At the r2SCAN level, half-Heusler ZrRuTe shows a piezoelectric stress coefficient e33 maximized over crystal orientation of 0.80 C/m², a longitudinal piezoelectric d constant maximised over direction of 6.3 pC/N, a largest shear component of the piezoelectric strain tensor of 11.0 pC/N, a magnitude of the hydrostatic piezoelectric coefficient dh of 0.0 pC/N, a maximum longitudinal piezoelectric voltage coefficient of 26.7 mV m/N and a max. thickness-mode k² of 1.2 %.

At the r²SCAN+U and HSE06 level, WO(PO₄) (space group P2₁2₁2₁, #19) shows a piezoelectric stress coefficient e33 maximized over crystal orientation of 0.24 C/m², a longitudinal piezoelectric d constant maximised over direction of 2.0 pC/N, a largest shear component of the piezoelectric strain tensor of 5.2 pC/N, a magnitude of the hydrostatic piezoelectric coefficient dh of 0.0 pC/N, a maximum longitudinal piezoelectric voltage coefficient of 21.6 mV m/N and a max. thickness-mode k² of 0.4 %.

At the r2SCAN level, La2Zr2O7 (space group Cmc21) shows a piezoelectric stress coefficient e33 maximized over crystal orientation of 1.92 C/m², a maximum longitudinal piezoelectric voltage coefficient of 47.9 mV m/N and a maximum e31,f of a clamped film of 3.99 C/m².

According to r2SCAN, Na₅Nd₄Si₄O₁₆F (space group I4̄, #82) has a piezoelectric stress coefficient e33 maximized over crystal orientation of 0.13 C/m², a longitudinal piezoelectric d constant maximised over direction of 1.7 pC/N, a largest shear component of the piezoelectric strain tensor of 7.0 pC/N, a magnitude of the hydrostatic piezoelectric coefficient dh of 0.0 pC/N, a maximum longitudinal piezoelectric voltage coefficient of 15.6 mV m/N and a max. thickness-mode k² of 0.1 %.

According to r2SCAN, Zr₂Pt₂InSb (space group I4̄2d, #122) has a piezoelectric stress coefficient e33 maximized over crystal orientation of 0.04 C/m², a longitudinal piezoelectric d constant maximised over direction of 0.3 pC/N, a largest shear component of the piezoelectric strain tensor of 0.6 pC/N, a magnitude of the hydrostatic piezoelectric coefficient dh of 0.0 pC/N, a maximum longitudinal piezoelectric voltage coefficient of 1.7 mV m/N and a max. thickness-mode k² of 0.0 %.

At the r²SCAN+rVV10 and r²SCAN level, TeS (space group P2₁2₁2₁, #19) shows a piezoelectric stress coefficient e33 maximized over crystal orientation of 0.01 C/m², a magnitude of the hydrostatic piezoelectric coefficient dh of 0.0 pC/N, a max. thickness-mode k² of 0.0 %, a maximum thickness-shear-mode (TSM) coupling coefficient k² of 1.7 %, a maximum e31,f of a clamped film of 0.12 C/m² and a max. energy harvesting FoM of 0.11 GPa.

At the r²SCAN+U and HSE06 level, Na₅MnO₄ (space group Pmn2₁, #31) shows a piezoelectric stress coefficient e33 maximized over crystal orientation of 0.34 C/m², a longitudinal piezoelectric d constant maximised over direction of 5.8 pC/N, a largest shear component of the piezoelectric strain tensor of 14.4 pC/N, a magnitude of the hydrostatic piezoelectric coefficient dh of 3.1 pC/N, a maximum longitudinal piezoelectric voltage coefficient of 82.9 mV m/N and a max. thickness-mode k² of 1.7 %.

According to r²SCAN+U and HSE06, RbFe(HPO₃)₂ (space group P6₃mc, #186) has a piezoelectric stress coefficient e33 maximized over crystal orientation of 0.28 C/m², a longitudinal piezoelectric d constant maximised over direction of 7.8 pC/N, a largest shear component of the piezoelectric strain tensor of 11.2 pC/N, a magnitude of the hydrostatic piezoelectric coefficient dh of 6.4 pC/N, a maximum longitudinal piezoelectric voltage coefficient of 163 mV m/N and a max. thickness-mode k² of 4.2 %.

According to r²SCAN and HSE06, chalcomenite (CuSeO₃·2H₂O) has a piezoelectric stress coefficient e33 maximized over crystal orientation of 0.10 C/m², a longitudinal piezoelectric d constant maximised over direction of 1.6 pC/N, a largest shear component of the piezoelectric strain tensor of 7.3 pC/N, a magnitude of the hydrostatic piezoelectric coefficient dh of 0.0 pC/N, a maximum longitudinal piezoelectric voltage coefficient of 32.9 mV m/N and a max. thickness-mode k² of 0.3 %.

According to r2SCAN, Na6WP4 (space group P63mc) has a piezoelectric stress coefficient e33 maximized over crystal orientation of 0.42 C/m², a longitudinal piezoelectric d constant maximised over direction of 11.9 pC/N, a largest shear component of the piezoelectric strain tensor of 12.7 pC/N, a magnitude of the hydrostatic piezoelectric coefficient dh of 3.4 pC/N, a maximum longitudinal piezoelectric voltage coefficient of 119 mV m/N and a max. thickness-mode k² of 3.7 %.

At the r2SCAN level, aluminum orthoniobate (space group Pnc2, #30) shows a piezoelectric stress coefficient e33 maximized over crystal orientation of 1.25 C/m², a longitudinal piezoelectric d constant maximised over direction of 9.5 pC/N, a largest shear component of the piezoelectric strain tensor of 22.2 pC/N, a magnitude of the hydrostatic piezoelectric coefficient dh of 1.1 pC/N, a maximum longitudinal piezoelectric voltage coefficient of 43.8 mV m/N and a max. thickness-mode k² of 2.3 %.

At the r²SCAN+rVV10 and r²SCAN level, CdSe (space group R3m) shows a piezoelectric stress coefficient e33 maximized over crystal orientation of 0.30 C/m², a longitudinal piezoelectric d constant maximised over direction of 7.2 pC/N, a largest shear component of the piezoelectric strain tensor of 11.6 pC/N, a magnitude of the hydrostatic piezoelectric coefficient dh of 0.3 pC/N, a maximum longitudinal piezoelectric voltage coefficient of 79.0 mV m/N and a max. thickness-mode k² of 1.2 %.

At the r²SCAN+rVV10 and r²SCAN level, Sr₄Bi₂O (space group I4mm, #107) shows a piezoelectric stress coefficient e33 maximized over crystal orientation of 2.28 C/m², a longitudinal piezoelectric d constant maximised over direction of 59.5 pC/N, a largest shear component of the piezoelectric strain tensor of 56.8 pC/N, a magnitude of the hydrostatic piezoelectric coefficient dh of 30.9 pC/N, a maximum longitudinal piezoelectric voltage coefficient of 140 mV m/N and a max. thickness-mode k² of 26.9 %.

According to r2SCAN, Cu₃VSeS₃ (space group R3m, #160) has a piezoelectric stress coefficient e33 maximized over crystal orientation of 0.13 C/m², a longitudinal piezoelectric d constant maximised over direction of 3.0 pC/N, a largest shear component of the piezoelectric strain tensor of 5.3 pC/N, a magnitude of the hydrostatic piezoelectric coefficient dh of 0.3 pC/N, a maximum longitudinal piezoelectric voltage coefficient of 45.7 mV m/N and a max. thickness-mode k² of 0.4 %.

According to r2SCAN, LaV3O9 (space group C2221) has a piezoelectric stress coefficient e33 maximized over crystal orientation of 0.02 C/m², a longitudinal piezoelectric d constant maximised over direction of 1.9 pC/N, a largest shear component of the piezoelectric strain tensor of 9.7 pC/N, a magnitude of the hydrostatic piezoelectric coefficient dh of 0.0 pC/N, a maximum longitudinal piezoelectric voltage coefficient of 19.8 mV m/N and a max. thickness-mode k² of 0.0 %.

At the r2SCAN level, calcium zinc oxysulfide (space group Cmc2₁, #36) shows a piezoelectric stress coefficient e33 maximized over crystal orientation of 0.31 C/m², a longitudinal piezoelectric d constant maximised over direction of 4.3 pC/N, a largest shear component of the piezoelectric strain tensor of 9.1 pC/N, a magnitude of the hydrostatic piezoelectric coefficient dh of 0.6 pC/N, a maximum longitudinal piezoelectric voltage coefficient of 51.0 mV m/N and a max. thickness-mode k² of 0.9 %.

According to r²SCAN+U and HSE06, BaSr₃Mn₄O₁₂ (space group P6̄m2, #187) has a piezoelectric stress coefficient e33 maximized over crystal orientation of 0.13 C/m², a longitudinal piezoelectric d constant maximised over direction of 0.8 pC/N, a largest shear component of the piezoelectric strain tensor of 1.6 pC/N, a magnitude of the hydrostatic piezoelectric coefficient dh of 0.0 pC/N, a maximum longitudinal piezoelectric voltage coefficient of 5.1 mV m/N and a max. thickness-mode k² of 0.0 %.

According to r²SCAN+rVV10 and r²SCAN, BaAu₂GeSe₃S (space group P1, #1) has a piezoelectric stress coefficient e33 maximized over crystal orientation of 0.21 C/m², a longitudinal piezoelectric d constant maximised over direction of 11.8 pC/N, a magnitude of the hydrostatic piezoelectric coefficient dh of 3.2 pC/N, a maximum longitudinal piezoelectric voltage coefficient of 86.4 mV m/N, a max. thickness-mode k² of 0.7 % and a maximum e31,f of a clamped film of 0.36 C/m².

At the r2SCAN level, La₄Ge₃S₁₂ (space group R3c, #161) shows a piezoelectric stress coefficient e33 maximized over crystal orientation of 1.17 C/m², a magnitude of the hydrostatic piezoelectric coefficient dh of 0.0 pC/N, a maximum longitudinal piezoelectric voltage coefficient of 127 mV m/N and a maximum e31,f of a clamped film of 1.82 C/m².

According to r2SCAN, Zn₄Se₃S (space group R3m, #160) has a piezoelectric stress coefficient e33 maximized over crystal orientation of 0.05 C/m², a longitudinal piezoelectric d constant maximised over direction of 0.5 pC/N, a largest shear component of the piezoelectric strain tensor of 0.7 pC/N, a magnitude of the hydrostatic piezoelectric coefficient dh of 0.2 pC/N, a maximum longitudinal piezoelectric voltage coefficient of 6.2 mV m/N and a max. thickness-mode k² of 0.0 %.

According to r2SCAN, Zn₂WMoN₄ (space group P6̄m2, #187) has a piezoelectric stress coefficient e33 maximized over crystal orientation of 0.33 C/m², a longitudinal piezoelectric d constant maximised over direction of 0.9 pC/N, a largest shear component of the piezoelectric strain tensor of 1.8 pC/N, a magnitude of the hydrostatic piezoelectric coefficient dh of 0.0 pC/N, a maximum longitudinal piezoelectric voltage coefficient of 2.9 mV m/N and a max. thickness-mode k² of 0.1 %.

According to r²SCAN+rVV10 and r²SCAN, La₅InSe₈ (space group I4̄, #82) has a piezoelectric stress coefficient e33 maximized over crystal orientation of 0.45 C/m², a longitudinal piezoelectric d constant maximised over direction of 8.8 pC/N, a largest shear component of the piezoelectric strain tensor of 16.8 pC/N, a magnitude of the hydrostatic piezoelectric coefficient dh of 0.0 pC/N, a maximum longitudinal piezoelectric voltage coefficient of 38.7 mV m/N and a max. thickness-mode k² of 0.9 %.

At the r2SCAN level, Ba₃SrSi₂ (space group Pmc2₁, #26) shows a piezoelectric stress coefficient e33 maximized over crystal orientation of 0.20 C/m², a longitudinal piezoelectric d constant maximised over direction of 6.2 pC/N, a largest shear component of the piezoelectric strain tensor of 10.6 pC/N, a magnitude of the hydrostatic piezoelectric coefficient dh of 2.0 pC/N, a maximum longitudinal piezoelectric voltage coefficient of 25.2 mV m/N and a max. thickness-mode k² of 0.4 %.

According to r2SCAN, Ba₂RuO₅ (space group I4mm, #107) has a piezoelectric stress coefficient e33 maximized over crystal orientation of 1.11 C/m², a longitudinal piezoelectric d constant maximised over direction of 15.4 pC/N, a largest shear component of the piezoelectric strain tensor of 12.6 pC/N, a magnitude of the hydrostatic piezoelectric coefficient dh of 14.8 pC/N, a maximum longitudinal piezoelectric voltage coefficient of 117 mV m/N and a max. thickness-mode k² of 12.8 %.

At the r2SCAN level, Cu₂Al₂TeSe₃ (space group C2, #5) shows a piezoelectric stress coefficient e33 maximized over crystal orientation of 0.03 C/m², a longitudinal piezoelectric d constant maximised over direction of 0.4 pC/N, a largest shear component of the piezoelectric strain tensor of 0.9 pC/N, a magnitude of the hydrostatic piezoelectric coefficient dh of 0.1 pC/N, a maximum longitudinal piezoelectric voltage coefficient of 5.2 mV m/N and a max. thickness-mode k² of 0.0 %.

At the r²SCAN+rVV10 and r²SCAN level, Ca₄P₂Te (space group I4̄2d, #122) shows a piezoelectric stress coefficient e33 maximized over crystal orientation of 0.34 C/m², a longitudinal piezoelectric d constant maximised over direction of 7.0 pC/N, a largest shear component of the piezoelectric strain tensor of 13.0 pC/N, a magnitude of the hydrostatic piezoelectric coefficient dh of 0.0 pC/N, a maximum longitudinal piezoelectric voltage coefficient of 43.0 mV m/N and a max. thickness-mode k² of 0.9 %.

According to r²SCAN+U and HSE06, MnTi₂GeO₆ (space group R3, #146) has a piezoelectric stress coefficient e33 maximized over crystal orientation of 2.14 C/m², a longitudinal piezoelectric d constant maximised over direction of 23.7 pC/N, a largest shear component of the piezoelectric strain tensor of 46.9 pC/N, a magnitude of the hydrostatic piezoelectric coefficient dh of 2.5 pC/N, a maximum longitudinal piezoelectric voltage coefficient of 64.8 mV m/N and a max. thickness-mode k² of 6.6 %.

According to r2SCAN, InAs₃O₉ (space group Cc, #9) has a piezoelectric stress coefficient e33 maximized over crystal orientation of 0.28 C/m², a longitudinal piezoelectric d constant maximised over direction of 7.6 pC/N, a largest shear component of the piezoelectric strain tensor of 11.4 pC/N, a magnitude of the hydrostatic piezoelectric coefficient dh of 3.6 pC/N, a maximum longitudinal piezoelectric voltage coefficient of 132 mV m/N and a max. thickness-mode k² of 2.7 %.

According to r2SCAN, YAgS₂ (space group P4̄2₁m, #113) has a piezoelectric stress coefficient e33 maximized over crystal orientation of 0.04 C/m², a longitudinal piezoelectric d constant maximised over direction of 0.0 pC/N, a largest shear component of the piezoelectric strain tensor of 6.2 pC/N, a magnitude of the hydrostatic piezoelectric coefficient dh of 0.0 pC/N, a maximum longitudinal piezoelectric voltage coefficient of 0.1 mV m/N and a max. thickness-mode k² of 0.0 %.

At the r²SCAN and PBEsol+U level, Zn₄MnSe₄S (space group Imm2, #44) shows a piezoelectric stress coefficient e33 maximized over crystal orientation of 0.07 C/m², a longitudinal piezoelectric d constant maximised over direction of 0.9 pC/N, a largest shear component of the piezoelectric strain tensor of 2.0 pC/N, a magnitude of the hydrostatic piezoelectric coefficient dh of 0.1 pC/N, a maximum longitudinal piezoelectric voltage coefficient of 10.8 mV m/N and a max. thickness-mode k² of 0.0 %.